Simulation summary

Y3NS2 [P-3m1, trigonal] by r²SCAN → energy above the ground-state hull 37 meV per atom, crystal binding energy relative to isolated atoms 5.97 eV/atom, density of states at the Fermi level 0.34 per eV per atom, band value of the electronic specific heat coefficient 4.80 mJ/(mol K²), D_calc 5.08 g/cc
ScMn3Ba4O12 [R-3m, rhombohedral] by r²SCAN → energy above the ground-state hull 6 meV per atom, crystal binding energy relative to isolated atoms 5.57 eV/atom, density of states at the Fermi level 0.21 per eV per atom, band value of the electronic specific heat coefficient 10.0 mJ/(mol K²), D_calc 5.99 g/cc
Pd4ZrSb [Cmmm, orthorhombic] by r²SCAN → energy above the ground-state hull 56 meV per atom, crystal binding energy relative to isolated atoms 4.76 eV/atom, density of states at the Fermi level 0.37 per eV per atom, band value of the electronic specific heat coefficient 5.28 mJ/(mol K²), D_calc 10.53 g/cc, ΔE_f with SOC -0.644 eV/atom
Ga4Ru4Ba3 [I-43m, cubic] by r²SCAN → energy above the ground-state hull 75 meV per atom, crystal binding energy relative to isolated atoms 4.15 eV/atom, density of states at the Fermi level 0.30 per eV per atom, band value of the electronic specific heat coefficient 7.8 mJ/(mol K²), D_calc 7.33 g/cc
Ag3Au12Sn [P4/mmm] by r²SCAN → energy above the ground-state hull 28 meV per atom, crystal binding energy relative to isolated atoms 3.34 eV/atom, density of states at the Fermi level 0.29 per eV per atom, band value of the electronic specific heat coefficient 10.9 mJ/(mol K²), D_calc 16.35 g/cc, ΔE_f with SOC -0.029 eV/atom
SnV3N [Cmcm, orthorhombic] by r²SCAN → energy above the ground-state hull 104 meV per atom, crystal binding energy relative to isolated atoms 5.02 eV/atom, density of states at the Fermi level 0.48 per eV per atom, band value of the electronic specific heat coefficient 5.60 mJ/(mol K²), D_calc 6.88 g/cc, ΔE_f with SOC -0.604 eV/atom
RhCoSb2 [Pmma, orthorhombic] by r²SCAN → energy above the ground-state hull 126 meV per atom, crystal binding energy relative to isolated atoms 4.07 eV/atom, density of states at the Fermi level 0.46 per eV per atom, band value of the electronic specific heat coefficient 4.40 mJ/(mol K²), D_calc 9.30 g/cc, ΔE_f with SOC -0.247 eV/atom
Zn2Pd8Mn [C2/m, monoclinic] by r²SCAN → energy above the ground-state hull 22 meV per atom, crystal binding energy relative to isolated atoms 3.92 eV/atom, density of states at the Fermi level 0.47 per eV per atom, band value of the electronic specific heat coefficient 12.1 mJ/(mol K²), D_calc 10.7 g/cc
Ga3Zn2Ba3 [C2/m, monoclinic] by r²SCAN → energy above the ground-state hull 83 meV per atom, crystal binding energy relative to isolated atoms 2.55 eV/atom, density of states at the Fermi level 0.52 per eV per atom, band value of the electronic specific heat coefficient 9.76 mJ/(mol K²), D_calc 5.22 g/cc
IrMn3Hf4 [Pmmm, orthorhombic] by r²SCAN → energy above the ground-state hull 129 meV per atom, crystal binding energy relative to isolated atoms 5.57 eV/atom, density of states at the Fermi level 1.08 per eV per atom, band value of the electronic specific heat coefficient 20.40 mJ/(mol K²), D_calc 12.71 g/cc, ΔE_f with SOC -0.295 eV/atom
AgCuBa2 [Amm2, orthorhombic] by r²SCAN → energy above the ground-state hull 48 meV per atom, crystal binding energy relative to isolated atoms 2.81 eV/atom, density of states at the Fermi level 0.75 per eV per atom, band value of the electronic specific heat coefficient 7.04 mJ/(mol K²), D_calc 5.34 g/cc
YLaSr2 [P4mm, tetragonal] by r²SCAN → energy above the ground-state hull 99 meV per atom, crystal binding energy relative to isolated atoms 2.81 eV/atom, density of states at the Fermi level 0.74 per eV per atom, band value of the electronic specific heat coefficient 6.96 mJ/(mol K²), D_calc 3.72 g/cc
Ba2Eu2Cu2Ti2O11 [P4/mmm] by r²SCAN → energy above the ground-state hull 10 meV per atom, crystal binding energy relative to isolated atoms 5.77 eV/atom, density of states at the Fermi level 0.29 per eV per atom, band value of the electronic specific heat coefficient 12.9 mJ/(mol K²), D_calc 6.83 g/cc
NiZr2Sb [P21/m, monoclinic] by r²SCAN → energy above the ground-state hull 48 meV per atom, crystal binding energy relative to isolated atoms 5.31 eV/atom, density of states at the Fermi level 0.73 per eV per atom, band value of the electronic specific heat coefficient 6.88 mJ/(mol K²), D_calc 7.61 g/cc, ΔE_f with SOC -0.661 eV/atom
AuV3N [Cmmm, orthorhombic] by r²SCAN → energy above the ground-state hull 33 meV per atom, crystal binding energy relative to isolated atoms 5.14 eV/atom, density of states at the Fermi level 0.72 per eV per atom, band value of the electronic specific heat coefficient 8.55 mJ/(mol K²), D_calc 9.51 g/cc, ΔE_f with SOC -0.716 eV/atom
CoLu4B13 [P4/mnc, tetragonal] by r²SCAN → energy above the ground-state hull 100 meV per atom, crystal binding energy relative to isolated atoms 6.25 eV/atom, density of states at the Fermi level 0.23 per eV per atom, band value of the electronic specific heat coefficient 9.5 mJ/(mol K²), D_calc 8.59 g/cc
La15Mg4In [P4/mmm] by r²SCAN → energy above the ground-state hull 34 meV per atom, crystal binding energy relative to isolated atoms 3.51 eV/atom, density of states at the Fermi level 1.24 per eV per atom, band value of the electronic specific heat coefficient 58.4 mJ/(mol K²), D_calc 5.68 g/cc
V3WRh6 [P21/m] by r²SCAN → energy above the ground-state hull 42 meV per atom, crystal binding energy relative to isolated atoms 5.81 eV/atom, density of states at the Fermi level 0.80 per eV per atom, band value of the electronic specific heat coefficient 18.9 mJ/(mol K²), D_calc 11.51 g/cc, ΔE_f with SOC -0.341 eV/atom
IrGaSr3O7 [Cm, monoclinic] by r²SCAN → energy above the ground-state hull 55 meV per atom, crystal binding energy relative to isolated atoms 5.20 eV/atom, density of states at the Fermi level 0.28 per eV per atom, band value of the electronic specific heat coefficient 7.9 mJ/(mol K²), D_calc 6.69 g/cc, ΔE_f with SOC -2.281 eV/atom
Pt5Pd2Fe2 [C2/m, monoclinic] by r²SCAN → energy above the ground-state hull 59 meV per atom, crystal binding energy relative to isolated atoms 5.30 eV/atom, density of states at the Fermi level 0.65 per eV per atom, band value of the electronic specific heat coefficient 13.77 mJ/(mol K²), D_calc 16.32 g/cc, ΔE_f with SOC -0.181 eV/atom
Rb3Co2Cl8 [R-3m] by r2SCAN+U+rVV10 → energy above the ground-state hull 46 meV per atom, density of states at the Fermi level 0.57 per eV per atom, band value of the electronic specific heat coefficient 17.3 mJ/(mol K²), D_calc 2.90 g/cc
ZnMgCa3 [Cmcm, orthorhombic] by r²SCAN → energy above the ground-state hull 51 meV per atom, crystal binding energy relative to isolated atoms 1.98 eV/atom, density of states at the Fermi level 0.80 per eV per atom, band value of the electronic specific heat coefficient 9.45 mJ/(mol K²), D_calc 2.27 g/cc
LaY3Co8 [R3m] by r²SCAN → energy above the ground-state hull 97 meV per atom, crystal binding energy relative to isolated atoms 4.54 eV/atom, density of states at the Fermi level 0.61 per eV per atom, band value of the electronic specific heat coefficient 17.2 mJ/(mol K²), D_calc 7.70 g/cc
Bi3Pt2Mg8 [Cmmm, orthorhombic] by r²SCAN → energy above the ground-state hull 109 meV per atom, crystal binding energy relative to isolated atoms 2.86 eV/atom, density of states at the Fermi level 0.23 per eV per atom, band value of the electronic specific heat coefficient 7.0 mJ/(mol K²), D_calc 6.60 g/cc, ΔE_f with SOC -0.386 eV/atom